DFT results

r2SCAN meta-GGA run on AgAl in P63/mmc finished: cell volume V = 65.93 Å³, number of atoms in the cell = 4
SevenNet-l3i5 (machine-learned potential) run on PbHfCaSrO6 in No. 216 finished: cell volume V = 587.8 Å³, number of atoms in the cell = 40, volume per atom = 14.69 Å³
r²SCAN+D4 run on W3V2O14 in No. 166 finished: cell volume V (hexagonal axes) = 790.6 Å³, number of formula units Z = 3
GGA-PBE run on cubic K2TeBr6 in Fm-3m finished: cell volume V (Z = 4) = 1319 Å³, volume per atom = 36.65 Å³
HSE06+D3(BJ) run on I8BrCl3 in No. 1 finished: cell volume V = 459.7 Å³, number of atoms in the cell = 12, volume per atom = 38.31 Å³
PET-OMat-S (machine-learned potential) run on NbPO5 in P4/nmm finished: cell volume V (Z = 2) = 178.0 Å³
PET-OMAD-S (machine-learned potential) run on Zn2AgAu3 in No. 123 (remark: doubtful: it relaxed to a cell whose proportions differ from the given one's by over 8%) finished: cell volume V = 94.67 Å³, number of formula units Z = 1, volume per atom = 15.78 Å³
MACE-MPA-0 (machine-learned potential) run on cadmium(II) telluride (CdTe) in No. 186 finished: cell volume V (Z = 8) = 589.2 Å³